Within r2SCAN0, BeCO3 (Ama2) is found to have a computed direct band gap of 9.36 eV, a volumetric mass density of 2.26 g/cm^3 and a ΔE vs. competing phases of 14 meV atom⁻¹. Within PBE, Cs$_2$HgS (#225) is found to have a volume per atom of 39 A^3/atom.